DFT results

r2SCAN+rVV10 and r2SCAN run on B1 potassium iodide finished: mean longitudinal optical phonon energy = 18 meV
r2SCAN meta-GGA run on LiDySe2 (R-3m) finished: mean longitudinal optical phonon energy = 32 meV
r2SCAN meta-GGA run on Ba2LaTaO6 (C2/m) finished: mean longitudinal optical phonon energy = 63 meV
r2SCAN meta-GGA run on Zn2TaN3 (Cmc21) finished: mean longitudinal optical phonon energy = 72 meV
r2SCAN meta-GGA run on BaAuSF (Cmme) finished: mean longitudinal optical phonon energy = 26 meV